Calculated properties

Cu2SnTe3 (Imm2); r2SCAN + spin-orbit coupling (remark: The undoped crystal's own electrons and holes change the coefficient by 10 μV/K or more up to 10²⁰ per cm³ at 300 K, up to 10²⁰ at 600 K and up to 10²¹ at 900 K, and the second set's often at heavier doping and lower temperature too. Those values, of which some even have their sign reversed, hang on the overlap, and on giving electrons and holes the same relaxation time. r2SCAN can close a real gap. HSE06 gives these bands no gap); intrinsic c-axis thermopower at 300 K: 11 μV/K; intrinsic c-axis thermopower at 600 K: 11 μV/K; intrinsic c-axis thermopower at 900 K: 9 μV/K
Lu3BiO3 (C2/m, No. 12); HSE06 + spin-orbit coupling; zero-doping Seebeck coefficient at 300 K in the third most conductive principal direction: 479 μV/K; zero-doping Seebeck coefficient at 600 K in the third most conductive principal direction: 242 μV/K; zero-doping Seebeck coefficient at 900 K in the third most conductive principal direction: 118 μV/K